rev-vdW-DF2 gives V4O7 (P-1) a unit-cell volume (22 atoms) of 220.4 Å³.